MoCuSe2F [No. 187] / DFT-r2SCAN / cell volume 85.10 Å³ / number of atoms in the cell 5
Rh2CdZn3 [Cmmm] / DFT-PBEsol / cell volume 170.4 Å³ / number of formula units Z 2 / volume per atom 14.20 Å³
disodium tellurite [No. 14] / DFT-r2SCAN / cell volume (Z = 4) 345.4 Å³ / volume per atom 14.39 Å³
PtZr2Ge2 [No. 127] / DFT-r2SCAN / cell volume 177.9 Å³ / number of formula units Z 2
Zn3Mg2SeS4 [No. 119] / DFT-HSE06 / cell volume 433.4 Å³ / number of formula units Z 2 / volume per atom 21.67 Å³
ZrBaAg2S4 [No. 121] / r²SCAN+rVV10 / cell volume (16 atoms) 396.3 Å³
NaO [C2/m] / DFT-r2SCAN / cell volume 107.6 Å³ / number of atoms in the cell 8
Pt4SrP6 [No. 148] / DFT-r2SCAN / cell volume (hexagonal axes) 575.2 Å³ / number of atoms in the cell 33
Cs4Sb3As3 [No. 8] / DFT-PBE / cell volume 947.1 Å³ / number of formula units Z 2
PbNaSI [No. 160] / r²SCAN+rVV10 / cell volume (hexagonal axes, Z = 3) 350.8 Å³
calcium peroxide [No. 63] / DFT-r2SCAN / cell volume 167.7 Å³ / number of formula units Z 4
ScCs2Cl5 [No. 123] / SCAN+rVV10 / cell volume 271.2 Å³ / number of formula units Z 1 / volume per atom 33.90 Å³
ordered Zn0.25Cd0.75S [No. 186] / DFT-PBEsol / cell volume (16 atoms) 371.4 Å³
AlIn2Pd4Y [No. 166] / DFT-r2SCAN / cell volume (hexagonal axes) 426.0 Å³ / number of atoms in the cell 24
PbSnBa2O6 [No. 123] / DFT-PBEsol / cell volume 149.7 Å³ / number of atoms in the cell 10 / volume per atom 14.97 Å³
Al2CuAgS4 [No. 82] / DFT-r2SCAN / cell volume (Z = 2) 315.9 Å³
ordered Sr0.5Ca0.5 [No. 123] / DFT-r2SCAN / cell volume (2 atoms) 99.55 Å³
4H-Cu [P63/mmc] / DFT-PBEsol / cell volume (4 atoms) 45.43 Å³
SnCoLa4 [No. 12] / DFT-PBEsol / cell volume (Z = 4) 675.8 Å³
NbW2 [No. 65] / AM05 / cell volume 192.9 Å³ / number of atoms in the cell 12
ZrSeO3F2 [No. 62] / DFT-r2SCAN / cell volume (28 atoms) 399.0 Å³
Al4Ga2CuY [No. 123] / SCAN+rVV10 / cell volume 139.3 Å³ / number of formula units Z 1 / volume per atom 17.41 Å³
TaRhO4 [No. 3] / DFT-r2SCAN / cell volume 264.7 Å³ / number of atoms in the cell 24
Al3Ir3Ge4 [No. 229] / DFT-PBE / cell volume 674.4 Å³ / number of formula units Z 4
cadmium telluride / DFT-r2SCAN / cell volume 282.1 Å³ / number of atoms in the cell 8 / volume per atom 35.26 Å³
Ga2Zn2ScY [No. 164] / DFT-r2SCAN / cell volume 112.0 Å³ / number of atoms in the cell 6
PdTcBr6 [R3] / r²SCAN+rVV10 / cell volume (hexagonal axes, Z = 3) 658.8 Å³
lanthanum orthoantimonate [No. 13] / DFT-r2SCAN / cell volume 169.2 Å³ / number of atoms in the cell 12
NaH2N [No. 11] / DFT-PBEsol / cell volume (8 atoms) 75.22 Å³
Al4P3As [Amm2] / WC / cell volume 337.2 Å³ / number of formula units Z 2
CuSbOSe [R3m] / PBE+D4 / cell volume (hexagonal axes, Z = 3) 226.5 Å³ / volume per atom 18.88 Å³
hexagonal dicobalt germanide / r²SCAN+rVV10 / cell volume 68.22 Å³ / number of formula units Z 2